compound & space group & theory & DOS(E$_F$) [per eV per atom] \\
\hline
La12ZrIn3 & P4/mmm & r2SCAN meta-GGA & 1.21 \\
Fe3Co2Ir4 & C2/m & r2SCAN meta-GGA & 0.69 \\
Ca2GeSi & P21/m & r2SCAN meta-GGA & 0.36 \\
Ir1 S1 Se2 Y4 & Imma, #74 & r2SCAN meta-GGA & 0.62 \\
Sc2Rh5GeSi2 & P4/mbm & r2SCAN meta-GGA & 0.42 \\
NiPdRhSc & Pmmm & r2SCAN meta-GGA & 0.66 \\
AuPtSr$_3$ & Cmmm & r2SCAN meta-GGA & 0.38 \\
Ga$_3$Y$_2$Zn & Fmmm & r2SCAN meta-GGA & 0.49 \\
Al$_3$GaNiY & Cmcm & r2SCAN meta-GGA & 0.32 \\
Hf$_2$In$_3$N$_3$Zr$_4$ & C2/c & r2SCAN meta-GGA & 0.38 \\
C$_{16}$H$_{22}$Fe$_3$N$_2$O$_{20}$P$_4$ & P-1 & r2SCAN+rVV10 & 0.15 \\
Ce$_3$S$_6$Sr & P2$_1$/m & r2SCAN+rVV10 & 1.07 \\
La4P2Te & R-3m & r2SCAN+rVV10 & 0.46 \\
Ba12IrPd6 & R-3 & r2SCAN meta-GGA & 0.71 \\
BaInBi2 & C2/c & r2SCAN+rVV10 & 0.35 \\
CHfScSn & P6$_3$mc & r2SCAN meta-GGA & 0.24 \\